DFT results

LaMnC (P4₂/nnm) by r²SCAN → unit cell volume 230.6 Å³, number of atoms in the cell 12, volume per atom 19.22 Å³
TaPd (P4/mmm) by r2SCAN+rVV10 → cell volume (2 atoms) 31.76 Å³
KNdTe2 (R-3m) by PBEsol → volume of the conventional unit cell (hexagonal axes, Z = 3) 433.7 Å³
Cs₁₅Ca₁₆CrI₁₆Br₃₂ (Cm) by r2SCAN0 → unit cell volume 6312 Å³, number of atoms in the cell 160